First-principles data

| compound | space group | theory | remark | result |
|---|---|---|---|---|
| amorphous Zr50Ti30La20 oxide | - | r²SCAN+rVV10 | a learned potential made the glass | harmonic heat capacity (100 K) 0.188 J/(g K); harmonic heat capacity (150 K) 0.290 J/(g K); harmonic heat capacity (200 K) 0.368 J/(g K); harmonic heat capacity (250 K) 0.426 J/(g K); harmonic heat capacity (300 K) 0.467 J/(g K); harmonic heat capacity (400 K) 0.520 J/(g K) |
| MgSr2Sb2 | #36 | r²SCAN+rVV10 | - | vibrational free energy (50 K) 22 meV/atom; vibrational free energy (100 K) 16 meV/atom; vibrational free energy (200 K) -10 meV/atom; vibrational free energy (298 K) -48 meV/atom; vibrational free energy (600 K) -207 meV/atom; vibrational free energy (1000 K) -477 meV/atom |
| Sn3ZrLi2S6 | #12 | r²SCAN | - | volume 22.1 Å³ per atom |
| Ni21B6Sb2 | #225 | r²SCAN | - | electrons per atom (filled shells, Ni 3d) 8.8; band centre from the Fermi level (filled shells, Ni 3d) -2.22 eV; electrons per atom (filled shells, B 2p) 2.8; band centre from the Fermi level (filled shells, B 2p) -4.82 eV; electrons per atom (filled shells, Sb 5s) 1.6; band centre from the Fermi level (filled shells, Sb 5s) -11.07 eV |